B6N6H10 (C2/c); r2SCAN+rVV10; hole mass (at 5° from the normal to the bc plane) 2.0 m_e; hole mass (at 5° from c) 8.5 m_e
TiPd2 (Immm); DFT (r2SCAN); states at the Fermi level per eV per atom of its element (Ti 3d) 0.78; states at the Fermi level per eV per atom of its element (Pd 4d) 0.12
CdP2O6 (C2/c); DFT (r2SCAN); highest phonon frequency 1365 cm-1; highest longitudinal phonon frequency at gamma 1360 cm-1; mean phonon frequency 502 cm-1; Debye temperature of the mean phonon frequency 963 K; widest phonon gap 107 cm-1; zero point energy 93.4 meV/atom
K3Ta2AsSe11 (Cc); r2SCAN+rVV10, corrected for spin-orbit coupling; energy of formation -0.84 eV per atom
La3Ir2CuIn3 (P-62m); DFT (r2SCAN); permittivity at 633 nm (ε1) -4.3; permittivity at 633 nm (ε2) 20
beta-Si3N4 (P63/m), defect pair of B substituting for Si and B substituting for Si; DFT (r2SCAN) (remark: the host may rearrange around B_Si–B_Si(0)); binding energy (positive if they attract) (B_Si(0) + B_Si(0) → B_Si–B_Si(0)) 0.68 eV
MgZr2Zn2 (Cmmm); DFT (r2SCAN); reflectance (450 nm) 53 %; reflectance (550 nm) 57 %; reflectance (633 nm) 60 %; reflectance (650 nm) 60 %
SrCr2(SeO3)4 (P2/m); r2SCAN+U; bulk over shear modulus 1.66; longitudinal sound speed 5.01 km/s; transverse sound speed 2.90 km/s; mean sound speed 3.21 km/s; Debye temperature 397 K; minimum lattice thermal conductivity 1.0 W/(m K)